| Crystal | Space group | Case | Functional | Remark | Result |
|---|---|---|---|---|---|
| H2AlI5 | P1 | - | DFT (LDA) | - | lowest zone-centre optic mode frequency (negative when imaginary) 34.83 cm⁻¹ |
| MgZr3C2 | P63/mmc | (10-10) surface, ending in 0.5 Mg (out of MgZr) over Zr (out of ZrC), C (out of ZrC), Mg0.5Zr (out of MgZr) and ZrC | DFT-r2SCAN | - | specific surface energy 1.8 J/m^2 |
| Gd3Co2Ge4 | C2/m | - | DFT-r2SCAN | - | C46 7.9 GPa |
| vacancy-ordered double perovskite Rb2TiCl6 | Fm-3m | - | r2SCAN+rVV10 | - | Bader volume averaged over Rb sites 26.4 Å3; Bader volume averaged over Ti sites 8.1 Å3; Bader volume averaged over Cl sites 29.6 Å3 |
| BaZnGe | P63/mmc | - | DFT-r2SCAN | - | u_rms,∥c(Ba, 298 K) 0.108 Å; rms vibrational amplitude of barium in a direction perpendicular to c at 298 K 0.107 Å; u_rms,∥c(Zn, 298 K) 0.107 Å; rms vibrational amplitude of zinc in a direction perpendicular to c at 298 K 0.101 Å; u_rms,∥c(Ge, 298 K) 0.127 Å; rms vibrational amplitude of germanium in a direction perpendicular to c at 298 K 0.091 Å |
| CaPd4In | F-43m | - | DFT-r2SCAN | - | imaginary dielectric function ε_2 (interband only) at 0.5 eV 23; imaginary dielectric function ε_2 (interband only) at 0.75 eV 69; imaginary dielectric function ε_2 (interband only) at 1 eV 48; imaginary dielectric function ε_2 (interband only) at 1.25 eV 39; imaginary dielectric function ε_2 (interband only) at 1.5 eV 32; imaginary dielectric function ε_2 (interband only) at 2 eV 19 |
| NbPtGa | F-43m | - | DFT (LDA) | doubtful | hole effective mass m_h* harmonically averaged over directions 0.167 m₀ |
| Mg4CuPdGe2 | P-6m2 | +1% uniaxial strain along [1-100] | PET-MAD-S 1.6 (machine-learned potential) | - | V/N 18 Å³/atom |
| CdGeAs2(110) grown on CdSiAs2(110) | - | - | r2SCAN+rVV10 | - | interfacial separation energy per unit area 1.48 J/m^2; minimum distance across the interface 2.35 Å; interface dipole -0.01 eV |
| Cd2GeCl6 | P-31m | - | r2SCAN+rVV10 | - | electron effective mass in the ab plane 0.57 m₀; m_e*[001] 0.67 m₀ |
| P2TeS6 | R3 | - | r2SCAN and r2SCAN+rVV10 | - | refractive index n_⊥ for polarisation normal to c 3.017; n_c 2.274 |
| Pd3Pt3Ga2 | Pmmm | - | DFT-r2SCAN | - | formation energy per atom -0.5 eV per atom |
| Nb2Se2S | P21/m | - | DFT-r2SCAN | - | reflectivity at 450 nm 37 %; reflectivity at 550 nm 37 %; reflectivity at 633 nm 38 %; reflectivity at 650 nm 38 % |
| AgAu6Sn2 | C2/m | - | DFT-r2SCAN | - | V/N 20 Å³/atom |
| Se71Sb15Si14 glass | - | - | r2SCAN+rVV10 | a learned potential made the glass; this method failed its lab check; its conductivities tend to be low | κ at 300 K in the Allen-Feldman model 0.131 W/mK; thermal diffusivity D at T = 300 K 0.104 mm²/s |
| VFe2Ni9 | P4/mmm | - | DFT-r2SCAN | - | V_zz at the V nucleus 0.53 ×10²¹ V/m²; η of the EFG at V 0.00; size of the V NMR quadrupolar coupling C_Q 0.672 MHz; highest-frequency V NQR line 0.144 MHz; V_zz at the Fe nucleus -0.13 ×10²¹ V/m²; η of the EFG at Fe 0.00 |
| La6Bi2Sb3Te | C2/m | - | r2SCAN+rVV10 | - | N(E_F) with SOC 0.24 per eV per atom |
| Tb10B2Br15 | P-1 | - | r2SCAN+rVV10 | - | C24 -0.1 GPa; C25 1.5 GPa; C26 2.5 GPa; C34 -3.6 GPa; C35 1.0 GPa; C36 3.1 GPa |
| AgSi2P3 | Cc | temperature: 300 | Boltzmann equation in PET-MAD, on a structure that the potential relaxed and DFT didn't | - | coherence fraction κ_C/κ_L at 300 K (MLIP, BTE) 4.00 %; 4ph share of the total scattering rate of heat-carrying phonons at 300 K (phonon BTE with an ML potential) 12.0 %; κ-weighted median phonon MFP (MLIP, BTE, 300 K) 62.0 nm; lattice thermal conductivity along the a axis at 300 K from the Boltzmann transport equation with a machine learning interatomic potential 5.40 W/mK; MLIP-based phonon thermal conductivity in the b direction at 300 K from Boltzmann transport theory 2.89 W/mK; κ_L,c(300 K) from MLIP + phonon BTE 4.21 W/mK |
| MgZr5N6 | P-3m1 | - | r2SCAN+rVV10 | - | formation energy per atom -1.9 eV per atom |
| Ti4TaN4 | I4/m | (3 1 0) face | DFT-r2SCAN | on (310), with the saddle 0.22 eV below the gas | energy barrier for dissociating gaseous H2 on the surface (r²SCAN) 0 eV |
| Nb2VPd9 | P4/mmm | - | DFT-r2SCAN | - | largest sphere-integrated spin magnetic moment 2.28 Bohr magnetons |
| Sr5As3H | P63/mcm | (10-11) face, outermost layer a half layer of Sr2H, subsurface As, from the bulk band edges | r2SCAN+rVV10 | - | surface electron affinity (EA) 1.9 eV |
| CaMgSbI | R-3m | - | r2SCAN+rVV10 | - | formation energy per atom -1.2 eV per atom |